Compound; Symmetry; Theory; Result
In₈Mg₂Ca; C2/m, #12; r2SCAN meta-GGA; "Drude plasma frequency 5.94 eV; root-mean-square Fermi velocity 9.05 ×10⁵ m/s; ρλ 13.7 ×10⁻¹⁶ Ω m²; minimum unscreened plasma frequency 5.64 eV; max. plasma freq. 6.25 eV; resistivity × MFP along the best axis 13.0 ×10⁻¹⁶ Ω m²"
AlDy; Pbcm, #57; r2SCAN meta-GGA; "Drude plasma frequency 2.28 eV; root-mean-square Fermi velocity 2.94 ×10⁵ m/s; ρλ 30.5 ×10⁻¹⁶ Ω m²; minimum unscreened plasma frequency 1.61 eV; max. plasma freq. 2.92 eV; resistivity × MFP along the best axis 20.1 ×10⁻¹⁶ Ω m²"
SnLa₈Ge₅; I-4, #82; r2SCAN meta-GGA; "Drude plasma frequency 0.48 eV; root-mean-square Fermi velocity 3.31 ×10⁵ m/s; ρλ 774 ×10⁻¹⁶ Ω m²; minimum unscreened plasma frequency 0.45 eV; max. plasma freq. 0.54 eV; resistivity × MFP along the best axis 609 ×10⁻¹⁶ Ω m²"
GaCa₂N; P2₁/m, #11; r2SCAN meta-GGA; "Drude plasma frequency 3.72 eV; root-mean-square Fermi velocity 6.13 ×10⁵ m/s; ρλ 24.4 ×10⁻¹⁶ Ω m²; minimum unscreened plasma frequency 0.49 eV; max. plasma freq. 5.62 eV; resistivity × MFP along the best axis 11.0 ×10⁻¹⁶ Ω m²"
AgRh₂Ba₆; P-31m, #162; r2SCAN meta-GGA; "Drude plasma frequency 2.08 eV; root-mean-square Fermi velocity 3.43 ×10⁵ m/s; ρλ 40.8 ×10⁻¹⁶ Ω m²; minimum unscreened plasma frequency 1.93 eV; max. plasma freq. 2.35 eV; resistivity × MFP along the best axis 31.1 ×10⁻¹⁶ Ω m²"
NiMoSi; Pnma, #62; r2SCAN meta-GGA; "Drude plasma frequency 2.08 eV; root-mean-square Fermi velocity 1.94 ×10⁵ m/s; ρλ 23.4 ×10⁻¹⁶ Ω m²; minimum unscreened plasma frequency 1.62 eV; max. plasma freq. 2.37 eV; resistivity × MFP along the best axis 17.3 ×10⁻¹⁶ Ω m²"
In₂Ir₃Hf₂; R-3m, #166; r2SCAN meta-GGA; "Drude plasma frequency 3.63 eV; root-mean-square Fermi velocity 6.02 ×10⁵ m/s; ρλ 23.9 ×10⁻¹⁶ Ω m²; minimum unscreened plasma frequency 3.50 eV; max. plasma freq. 3.87 eV; resistivity × MFP along the best axis 21.1 ×10⁻¹⁶ Ω m²"
Pt₂TaTi; Cmmm, #65; r2SCAN meta-GGA; "Drude plasma frequency 5.22 eV; root-mean-square Fermi velocity 5.81 ×10⁵ m/s; ρλ 11.3 ×10⁻¹⁶ Ω m²; minimum unscreened plasma frequency 4.03 eV; max. plasma freq. 5.78 eV; resistivity × MFP along the best axis 9.25 ×10⁻¹⁶ Ω m²"
CuPtPdHf; I-4m2, #119; r2SCAN meta-GGA; "Drude plasma frequency 4.80 eV; root-mean-square Fermi velocity 6.25 ×10⁵ m/s; ρλ 14.1 ×10⁻¹⁶ Ω m²; minimum unscreened plasma frequency 4.18 eV; max. plasma freq. 5.86 eV; resistivity × MFP along the best axis 9.28 ×10⁻¹⁶ Ω m²"
ScPtZn2; Pmmn; r2SCAN meta-GGA; "Drude plasma frequency 4.25 eV; root-mean-square Fermi velocity 5.20 ×10⁵ m/s; ρλ 15.3 ×10⁻¹⁶ Ω m²; minimum unscreened plasma frequency 3.85 eV; max. plasma freq. 4.50 eV; resistivity × MFP along the best axis 14.4 ×10⁻¹⁶ Ω m²"
Rh₁₂Zr₃Sc; P4/mmm, #123; r2SCAN meta-GGA; "Drude plasma frequency 5.51 eV; root-mean-square Fermi velocity 4.59 ×10⁵ m/s; ρλ 8.17 ×10⁻¹⁶ Ω m²; minimum unscreened plasma frequency 5.14 eV; max. plasma freq. 5.68 eV; resistivity × MFP along the best axis 7.53 ×10⁻¹⁶ Ω m²"
Pt₆Pd₃Ti; P2₁/m, #11; r2SCAN meta-GGA; "Drude plasma frequency 3.22 eV; root-mean-square Fermi velocity 2.37 ×10⁵ m/s; ρλ 13.1 ×10⁻¹⁶ Ω m²; minimum unscreened plasma frequency 2.75 eV; max. plasma freq. 3.59 eV; resistivity × MFP along the best axis 10.4 ×10⁻¹⁶ Ω m²"
GaInMg₆; P4/mmm, #123; r2SCAN meta-GGA; "Drude plasma frequency 7.41 eV; root-mean-square Fermi velocity 10.9 ×10⁵ m/s; ρλ 10.1 ×10⁻¹⁶ Ω m²; minimum unscreened plasma frequency 7.23 eV; max. plasma freq. 7.50 eV; resistivity × MFP along the best axis 9.87 ×10⁻¹⁶ Ω m²"
ZnMgSr₃; Cmcm, #63; r2SCAN meta-GGA; "Drude plasma frequency 3.32 eV; root-mean-square Fermi velocity 4.39 ×10⁵ m/s; ρλ 21.4 ×10⁻¹⁶ Ω m²; minimum unscreened plasma frequency 2.79 eV; max. plasma freq. 3.58 eV; resistivity × MFP along the best axis 18.7 ×10⁻¹⁶ Ω m²"
La6Ge3I5; C2/m; r2SCAN+rVV10; "Drude plasma frequency 1.75 eV; root-mean-square Fermi velocity 4.27 ×10⁵ m/s; ρλ 71.3 ×10⁻¹⁶ Ω m²; minimum unscreened plasma frequency 0.69 eV; max. plasma freq. 2.20 eV; resistivity × MFP along the best axis 44.3 ×10⁻¹⁶ Ω m²"
Sn₂Pd₄LaCa; P-6m2, #187; r2SCAN meta-GGA; "Drude plasma frequency 5.30 eV; root-mean-square Fermi velocity 6.48 ×10⁵ m/s; ρλ 12.2 ×10⁻¹⁶ Ω m²; minimum unscreened plasma frequency 4.24 eV; max. plasma freq. 5.75 eV; resistivity × MFP along the best axis 10.6 ×10⁻¹⁶ Ω m²"
SnAg₂SrGe; I4mm, #107; r2SCAN meta-GGA; "Drude plasma frequency 5.33 eV; root-mean-square Fermi velocity 9.23 ×10⁵ m/s; ρλ 16.2 ×10⁻¹⁶ Ω m²; minimum unscreened plasma frequency 4.83 eV; max. plasma freq. 6.21 eV; resistivity × MFP along the best axis 12.3 ×10⁻¹⁶ Ω m²"
CuMgSrSi₂; I-4m2, #119; r2SCAN meta-GGA; "Drude plasma frequency 4.30 eV; root-mean-square Fermi velocity 7.86 ×10⁵ m/s; ρλ 21.3 ×10⁻¹⁶ Ω m²; minimum unscreened plasma frequency 3.96 eV; max. plasma freq. 4.46 eV; resistivity × MFP along the best axis 20.6 ×10⁻¹⁶ Ω m²"
AgAuZn; P63/mmc; r2SCAN meta-GGA; "Drude plasma frequency 8.59 eV; root-mean-square Fermi velocity 13.2 ×10⁵ m/s; ρλ 9.04 ×10⁻¹⁶ Ω m²; minimum unscreened plasma frequency 8.06 eV; max. plasma freq. 8.84 eV; resistivity × MFP along the best axis 8.66 ×10⁻¹⁶ Ω m²"
CuPtSi; F-43m, #216; r2SCAN meta-GGA; "Drude plasma frequency 8.63 eV; root-mean-square Fermi velocity 10.2 ×10⁵ m/s; ρλ 6.97 ×10⁻¹⁶ Ω m²"
MoV₂; C2/m, #12; r2SCAN meta-GGA; "Drude plasma frequency 6.57 eV; root-mean-square Fermi velocity 4.71 ×10⁵ m/s; ρλ 5.78 ×10⁻¹⁶ Ω m²; minimum unscreened plasma frequency 5.70 eV; max. plasma freq. 7.05 eV; resistivity × MFP along the best axis 4.94 ×10⁻¹⁶ Ω m²"
Ba8Pt4Ag; Cm; r2SCAN meta-GGA; "Drude plasma frequency 1.29 eV; root-mean-square Fermi velocity 2.73 ×10⁵ m/s; ρλ 86.1 ×10⁻¹⁶ Ω m²; minimum unscreened plasma frequency 1.08 eV; max. plasma freq. 1.51 eV; resistivity × MFP along the best axis 63.8 ×10⁻¹⁶ Ω m²"
In₅AgSc₂; Pbam, #55; r2SCAN meta-GGA; "Drude plasma frequency 4.19 eV; root-mean-square Fermi velocity 6.36 ×10⁵ m/s; ρλ 19.4 ×10⁻¹⁶ Ω m²; minimum unscreened plasma frequency 4.11 eV; max. plasma freq. 4.31 eV; resistivity × MFP along the best axis 18.1 ×10⁻¹⁶ Ω m²"
GaYLaSi; Amm2, #38; r2SCAN meta-GGA; "Drude plasma frequency 2.87 eV; root-mean-square Fermi velocity 3.93 ×10⁵ m/s; ρλ 25.1 ×10⁻¹⁶ Ω m²; minimum unscreened plasma frequency 2.01 eV; max. plasma freq. 3.84 eV; resistivity × MFP along the best axis 15.6 ×10⁻¹⁶ Ω m²"
NiRu2Ga3; P4/mmm; r2SCAN meta-GGA; "Drude plasma frequency 5.25 eV; root-mean-square Fermi velocity 5.51 ×10⁵ m/s; ρλ 10.8 ×10⁻¹⁶ Ω m²; minimum unscreened plasma frequency 3.74 eV; max. plasma freq. 5.86 eV; resistivity × MFP along the best axis 8.45 ×10⁻¹⁶ Ω m²"
Pd₂IrMg₃Y₃; P-62m, #189; r2SCAN meta-GGA; "Drude plasma frequency 3.03 eV; root-mean-square Fermi velocity 3.61 ×10⁵ m/s; ρλ 20.8 ×10⁻¹⁶ Ω m²; minimum unscreened plasma frequency 2.52 eV; max. plasma freq. 3.86 eV; resistivity × MFP along the best axis 11.7 ×10⁻¹⁶ Ω m²"
Au₂Sr₅Ge₂; Cmce, #64; r2SCAN meta-GGA; "Drude plasma frequency 1.61 eV; root-mean-square Fermi velocity 2.26 ×10⁵ m/s; ρλ 46.3 ×10⁻¹⁶ Ω m²; minimum unscreened plasma frequency 1.53 eV; max. plasma freq. 1.72 eV; resistivity × MFP along the best axis 42.2 ×10⁻¹⁶ Ω m²"
Fe₂Mn; C2/m, #12; r2SCAN meta-GGA; "Drude plasma frequency 2.52 eV; root-mean-square Fermi velocity 2.14 ×10⁵ m/s; ρλ 19.1 ×10⁻¹⁶ Ω m²; minimum unscreened plasma frequency 1.60 eV; max. plasma freq. 3.03 eV; resistivity × MFP along the best axis 13.4 ×10⁻¹⁶ Ω m²"
In₅AgTe₈; F-43m, #216; r2SCAN+rVV10; "Drude plasma frequency 0.58 eV; root-mean-square Fermi velocity 3.28 ×10⁵ m/s; ρλ 708 ×10⁻¹⁶ Ω m²"
Y₈GeBi₃Te₄; R-3m, #166; r2SCAN+rVV10; "Drude plasma frequency 3.87 eV; root-mean-square Fermi velocity 6.99 ×10⁵ m/s; ρλ 23.5 ×10⁻¹⁶ Ω m²; minimum unscreened plasma frequency 3.86 eV; max. plasma freq. 3.88 eV; resistivity × MFP along the best axis 23.5 ×10⁻¹⁶ Ω m²"
SnAu₂Ag₅; Pbam, #55; r2SCAN meta-GGA; "Drude plasma frequency 6.33 eV; root-mean-square Fermi velocity 10.1 ×10⁵ m/s; ρλ 13.1 ×10⁻¹⁶ Ω m²; minimum unscreened plasma frequency 6.08 eV; max. plasma freq. 6.79 eV; resistivity × MFP along the best axis 11.7 ×10⁻¹⁶ Ω m²"
Ir₂Mg₄Sr; P4₂/mnm, #136; r2SCAN meta-GGA; "Drude plasma frequency 3.98 eV; root-mean-square Fermi velocity 5.89 ×10⁵ m/s; ρλ 19.6 ×10⁻¹⁶ Ω m²; minimum unscreened plasma frequency 3.66 eV; max. plasma freq. 4.13 eV; resistivity × MFP along the best axis 19.0 ×10⁻¹⁶ Ω m²"